First-principles data

Q: What does r²SCAN+rVV10 give for BaLa2In2Se7 (Pbam)?
A: The nearest neighbours (In–Se) is 2.58 Å, the nearest neighbours (La–Se) is 3.01 Å and the nearest neighbours (Ba–Se) is 3.42 Å.

Task: estimate the r²SCAN + spin-orbit coupling result for n-type carriers in Sr3Sc2TeO9 (P-3m1).
Answer: Seebeck coefficient at 300 K (doping 1e+18 per cm³) -567 μV/K, Seebeck coefficient at 300 K (doping 1e+19 per cm³) -376 μV/K, Seebeck coefficient at 300 K (doping 1e+20 per cm³) -226 μV/K and Seebeck coefficient at 300 K (doping 1e+21 per cm³) -113 μV/K

Q: What does HSE06 + spin-orbit coupling give for the Al0.125Ga0.875As0.8125P0.1875/Ga0.8125Al0.1875As interface, pseudomorphic on GaAs(001)?
A: The electron barrier from the first layer into the second is -0.0396 eV, the hole barrier from the first layer into the second is -0.0224 eV, the computed first layer's gap is 1.60 eV and the computed second layer's gap is 1.53 eV.

Q: What does r²SCAN with HSE06 band edges give for fluorine at the oxygen position in SrTe3O8 (P42/m) (lattice site 8k, frac. coords. 0.19 0.59 0.19, growth environment most conducive to this defect)?
A: The formation energy with Fermi level in mid gap is 0.55 eV.

Task: estimate the HSE06 + spin-orbit coupling result for the GaSb/In0.25Al0.0625Ga0.6875As0.375Sb0.625 interface, pseudomorphic on GaSb(001).
Answer: electron barrier from the first layer into the second -0.375 eV, hole barrier from the first layer into the second 0.135 eV, computed first layer's gap 0.589 eV and computed second layer's gap 0.349 eV

Task: estimate the r²SCAN+rVV10 result for calcium aluminum telluride (CaAl2Te4) (I422).
Answer: formation energy -0.9 eV/atom

Q: What does r²SCAN give for SnSbTe3 (P21/m)?
A: The magnetic moment is 0.0 μB/atom.

Task: estimate the r²SCAN result for wurtzite SiGe (P63mc).
Answer: bulk modulus 84 GPa

Task: estimate the r²SCAN+rVV10 with HSE06 band edges result for P63/mmc WS2(0001) on Fm-3m Be2C(111).
Answer: valence offset (film less substrate) -0.570 eV and conduction offset (film less substrate) -0.975 eV

Task: estimate the r²SCAN result for BC8 Si.
Answer: mean Bader charge (Si) 0.00 e

Q: What does r²SCAN+rVV10 shifted to the HSE06 gap give for rubidium sodium cadmium phosphide (Rb2Na2CdP2) (R-3m)?
A: The computed onset above band gap is 0.62 eV, the onset of direct absorption at 10 per μm is 2.70 eV, the direct absorption at 589 nm is 2.3 per μm and the efficiency of an ideal solar cell 0.5 μm thick by direct absorption is 16.8 %.

Q: What does EAM (force field) give for Co2PtCu4 (Imm2) (remark: without LO-TO splitting)?
A: The highest zone-center phonon is 281 cm-1.